First-principles data

| crystal | space group | system | theory | result |
|---|---|---|---|---|
| LaY$_{2}$Ni$_{4}$Ga$_{2}$ | C2/m | - | DFT-r2SCAN | Re ε$_{r}$ at 633 nm wavelength -3.3; absorptive part ε$_{2}$ of the complex permittivity for 633 nm light 18 |
| Mn4RuAl5 | P4/m | - | DFT-r2SCAN | largest atomic magnetic moment 3.20 μB; volume magnetization μ$_{0M}$ 0.00 T; absolute spin polarisation at the Fermi level 0.00 %; lowest energy among non-FM spin configurations, referenced to FM -15 meV per magnetic atom |
| Ag$_{3}$Ni$_{2}$RhO$_{6}$ | C2/m | - | r2SCAN+U | volume magnetization μ$_{0M}$ 0.16 T; degree of spin polarisation at the Fermi energy 100 % |
| Sc$_{2}$MnAlBi | P2$_{1}$ | - | r2SCAN+rVV10 | mass per unit volume 5.82 g/cm3; formation energy ΔE$_{cp}$ relative to the most competing phases 84 meV per atom; E$_{coh}$ 4.14 eV per atom; total DOS at the Fermi energy 0.51 per eV per atom |
| Ni$_{2}$AuGa | P4/mmm | - | DFT-r2SCAN | 11 component of the elastic stiffness tensor in Voigt notation 265 GPa; 12 component of the elastic stiffness tensor in Voigt notation 126 GPa; 13 component of the elastic stiffness tensor in Voigt notation 161 GPa; 33 component of the elastic stiffness tensor in Voigt notation 242 GPa; 44 component of the elastic stiffness tensor in Voigt notation 106 GPa; 66 component of the elastic stiffness tensor in Voigt notation 72.7 GPa |
| K2Ni3S4 | Fddd | holes | HSE06 + SOC | S at carrier concentration 1e+18 cm⁻³ and T = 600 K 704 uV/K; S at carrier concentration 1e+19 cm⁻³ and T = 600 K 506 uV/K; S at carrier concentration 1e+20 cm⁻³ and T = 600 K 308 uV/K; S at carrier concentration 1e+21 cm⁻³ and T = 600 K 115 uV/K |
| HfCrSi$_{2}$ | Pbam | - | DFT-r2SCAN | NN Cr–Si separation 2.37 angstrom; closest Si–Si contact distance 2.38 angstrom; NN Hf–Si separation 2.70 angstrom |
| Sr2Al2GeO7 | P21 | at 300 K | DFT-r2SCAN | percentage ratio of third-order to harmonic forces under classical thermal sampling 16; four-phonon scattering as a percentage of all scattering of heat-carrying phonons 9; 100 × κ$_{C}$/(κ$_{P}$ + κ$_{C}$) 12 |